DFT results

SnSi2CGe2 (Imm2), (100) surface, 7.2 Å film by DFT-PBEsol -> surface energy 0.83 J/m2
chromatite (CrCaO$_4$) by hybrid DFT (HSE06) -> calculated least direct gap 3.84 eV, density 3.14 g/cm³; vs measured: density = 3.12 g/cm³
orthorhombic CrK$_2$Cl$_4$ (Cmce, orthorhombic) by r²SCAN+U -> volume 27.7 Å³/atom
orthorhombic Ca$_4$SeS$_3$ (Cmmm, orthorhombic) by r²SCAN+rVV10 -> density 2.95 g/cm³, energy above competing phases 8 meV/atom, cohesive energy 5.04 eV/atom
Pd2CdZn (P4/mmm) by DFT (r2SCAN) -> phonon-limited resistivity at 300 K along the best direction in r2SCAN 2.59 μΩ cm, ratio of the highest to the lowest resistivity by direction in r2SCAN 1.73, phonon-limited resistivity at 77 K by Ziman's formula in r2SCAN 0.67 μΩ cm, rise of the phonon-limited resistivity with temperature at 300 K in r2SCAN 0.35 % per K, Drude lifetime of the electrons at 300 K 26.9 fs, plasma energy in r2SCAN 7.10 eV
tetragonal Mn$_2$Ba$_2$OSe$_2$F$_2$ (I4/mmm, tetragonal) by DFT (r2SCAN) -> volume 19.9 Å³/atom
half-Heusler LuNiSb (F-43m) by LAK -> energy of formation -0.83 eV/atom
WS2 (P63/mmc), sheet, 3 layers by rev-vdW-DF2 -> cleavage energy 0.43 J/m2
ZrGeAs (P4/nmm) by DFT (r2SCAN) -> net moment 0.00 μB/atom
Rb2CrCl5 (P4/mmm) by r²SCAN+U -> energy of formation -1.85 eV/atom
hexagonal MgCaSi (P6$_3$/mmc, hexagonal) by DFT (r2SCAN) -> density 2.23 g/cm³, cohesive energy 3.23 eV/atom, states at Fermi level 0.11 per eV per atom
hexagonal MoW$_2$Te$_6$ (P$\bar{6}$2m, hexagonal) by r²SCAN+D4 -> density 7.95 g/cm³, energy above competing phases 49 meV/atom